Calculated properties

Fe3 Ni1 P2 (Pmc2₁, No. 26) by DFT (r2SCAN) => bulk modulus K 215 GPa
Co8 Ru1 (I4/mmm, No. 139) by SevenNet-l3i5 (machine-learned potential) => bulk modulus K 156 GPa
calcium dodecaboride (CaB₁₂) (Fm3̄m, No. 225) by DFT (r2SCAN) => bulk modulus K 206 GPa
Al1 Au3 Ga5 La3 (Cm, No. 8) by PET-OMat-S (machine-learned potential) => bulk modulus K 69 GPa